Calculations on Zn₃SnHg₂S₆ [No. 1] (-1.2% uniaxial strain along [100]) with r²SCAN yield an elastic strain energy of 0.512 meV per atom and an applied uniaxial stress (σ > 0 for tension) of -0.561 GPa.
With HSE06+D3, we obtain for Mg₂Ga₂SeS₄ [No. 164] a magnetization M of 0.00 μ_B/atom.
With PET-OMat-S (machine-learned potential), we obtain for K₂AgIrCl₆ [No. 164] a ΔH_f of -1.25 eV per atom.
Calculations on FeCo₂Ga₄ [No. 139] with r²SCAN yield an average Bader charge of Fe of -0.12 e, an average Bader charge of Co of -0.30 e and an average Bader charge of Ga of 0.18 e.
Calculations on VMoTe4 [P-6m2] with r2SCAN+rVV10 yield a distance to the convex hull of 70 meV per atom, a cohesive energy of 3.85 eV per atom, a calculated density of 7.02 g/cm^3 and a ΔH_f (incl. SOC) of -0.350 eV per atom.
With r2SCAN+SOC, we obtain for HfZr₂Co₃Zn₃In₃ [No. 44] (+1.5% biaxial strain in the (001) plane, other dimensions held) a theoretical band gap of 0.00 eV.
With r2SCAN+rVV10, we obtain for La₃AuGeSe₇ [No. 173] (at 300 K) a frequency below which phonons contribute 50% of κ_L in 100 nm grains of 34 cm-1 and a frequency below which phonons contribute 90% of κ_L in 100 nm grains of 92 cm-1.
With r2SCAN shifted to the HSE06 gap, we obtain for Cu₂HgGeSeS₃ [No. 8] a static refractive index n(0) of 3.06, an optical permittivity ε_opt of 9.34, a 589 nm refractive index of 3.30, a double refraction at long wavelengths of 0.124, a birefringence Δn at 589 nm of 0.153 and a photon energy hν at the 1 per micron onset of direct absorption of 0.96 eV.
Calculations on the a-HfO₂–crystalline Ta₃HfC₄ interface, interfacial oxygen 7 nm⁻² with r2SCAN with HSE06 band edges (remark: a learned potential made the glass; doubtful) yield a barrier height Φ_Bp of 3.964 eV.
With HSE06, we obtain for InV₃O₉ [No. 11] a smallest vertical energy difference, up to 5 eV, between the electron band and the next band near the conduction band edge in HSE06 of 0.42 eV.
With HSE06, we obtain for RbTlS₄ [No. 1] a theoretical band gap of 2.47 eV.
Calculations on MnZr₂TaO₈ [No. 12] with r2SCAN+U shifted to the HSE06 gap yield a photon energy hν at the 1 per micron onset of direct absorption of 3.03 eV, a theoretical optical absorption onset relative to E_g of 0.35 eV, a direct optical absorption coefficient α at λ = 589 nm of 0.00 per μm and a η_max of an ideal 0.5 μm thick solar cell (direct transitions only) of 3.6 %.